DFT results

At the r²SCAN+D4 level, galena (PbS) shows a cell volume of 210.7 Å³ and a number of atoms in the cell of 8. At the r2SCAN meta-GGA level, AcAl3C3 (space group Pm-3n, cubic) shows a unit cell volume (14 atoms) of 191.7 Å³. According to r2SCAN meta-GGA, In3GaN4 (space group R-3m) has a unit-cell volume (hexagonal axes) of 284.5 Å³, a number of formula units Z of 3 and a volume per atom of 11.86 Å³. According to HSE06 hybrid DFT, GePtTi (space group P-6m2, hexagonal) has a volume of the unit cell (3 atoms) of 45.64 Å³. According to r²SCAN+rVV10, K2Na2S3Se3 (space group P1, triclinic) has a volume of the conventional unit cell of 251.6 Å³, a number of formula units Z of 1 and a volume per atom of 25.16 Å³. At the r²SCAN+rVV10 level, Ca3O8Ta2 (space group R-3m, rhombohedral) shows a unit cell volume (hexagonal axes, Z = 3) of 556.0 Å³. According to DFT (PBEsol), BiSY (space group P4/nmm, tetragonal) has a unit cell volume (6 atoms) of 148.2 Å³. According to r2SCAN meta-GGA, GaLa2O6Y (space group Cmc21, orthorhombic) has a unit cell volume (Z = 4) of 598.0 Å³ and a volume per atom of 14.95 Å³. At the r²SCAN+rVV10 level, Br5In2SnTl (space group Cmc21, orthorhombic) shows a unit cell volume of 1305 Å³ and a number of formula units Z of 4. At the r2SCAN meta-GGA level, NiO5SiTh3 (space group P4/nmm, tetragonal) shows a unit cell volume (20 atoms) of 302.8 Å³. At the r2SCAN meta-GGA level, Co2Fe3Pd (space group P4/mmm, tetragonal) shows a unit-cell volume (Z = 1) of 73.35 Å³ and a volume per atom of 12.23 Å³. At the DFT (PBEsol) level, CdGeRb4SnZn (space group Cm, monoclinic) shows a unit cell volume of 591.3 Å³ and a number of formula units Z of 2.